SrGaO (P2/m) by r2SCAN meta-GGA -> ΔHf -1.81 eV/atom
orthorhombic SiTe (silicon monotelluride) (Cmc2₁) by HSE06+D3 -> magnetic moment 0.00 μ_B/atom
Nb3Te0.5Pt0.5 (Pm-3n), random alloy by r2SCAN meta-GGA -> ΔH_mix 22.3 meV per atom, regular solution parameter Ω 0.356 eV per shared site, calculated density 10.26 g/cc, relative volume of mixing ΔV_mix/V_Vegard 0.2 %
bixbyite Dy₂O₃ (110)/cubic CdF₂ (110) heterointerface by r2SCAN+rVV10 with HSE06 band edges (remark: 4f levels left out) -> valence-band edge of Dy₂O₃ above that of CdF₂ 2.20 eV, conduction-band edge of Dy₂O₃ above that of CdF₂ 2.47 eV
In2Ga2BAs5 (I-4m2) by DFT-LDA -> B0 74 GPa
BaCuSi (Pnma), (201) surface by r2SCAN meta-GGA -> surface energy σ 0.71 J/m²
Sc6ZnSb2 (P-62m) by r2SCAN meta-GGA (remark: metallic, and in good metals electrons carry most of the heat) -> K/μ 1.72, compressional wave velocity 5.25 km s⁻¹, shear sound velocity 3.01 km s⁻¹, average speed of sound 3.34 km s⁻¹, θD 350 K, minimum lattice thermal conductivity 0.78 W/mK
Ag2InGaSe4 (I-4) by r2SCAN + SOC (remark: The undoped crystal's own electrons and holes change the coefficient by 10 μV/K or more up to 10¹⁸ per cm³ at 600 K and up to 10¹⁹ at 900 K, and the second set's often at heavier doping and lower temperature too. Those values, of which some even have their sign reversed, hang on the gap, and on giving electrons and holes the same relaxation time. r2SCAN usually makes a gap too narrow. HSE06 gives these bands a gap of 1.15 eV) -> intrinsic electrical conductivity divided by the relaxation time at 600 K 0.011 ×10¹⁸ per Ω m s, intrinsic electrical conductivity divided by the relaxation time at 900 K 0.15 ×10¹⁸ per Ω m s
monoclinic GeSiS₃ (P2₁/c), S monovacancy, 4e site (0.51, 0.74, 0.8) by r2SCAN+rVV10 with HSE06 band edges (remark: further charges may be stable) -> zero-phonon line for hole capture in charge state -2 2.12 eV, Franck–Condon shift for hole capture at charge -2 0.70 eV, average vibrational quantum for hole capture by a center of charge -2 27 meV, classical barrier for nonradiative hole capture in charge state -2 0.72 eV, luminescence band maximum for radiative capture of a hole by the defect with charge -2 1.42 eV, PL FWHM (300 K, hole capture, initial charge -2) 0.47 eV
monoclinic KRbAsH (Cm) by r2SCAN+rVV10 -> E above hull 27 meV per atom, E_coh 2.23 eV/atom, calculated density 2.48 g/cc
trigonal IrCrGdO₆ (P3̄1c) by r2SCAN+U -> Gd atomic magnetic moment μ(Gd) 6.85 μB, Cr atomic magnetic moment μ(Cr) 2.22 μB, Ir atomic magnetic moment μ(Ir) -1.02 μB, O atomic magnetic moment μ(O) -0.19 μB
tetragonal Pt₂Hf₂Sr (I4/mmm) by r2SCAN meta-GGA -> B0 106 GPa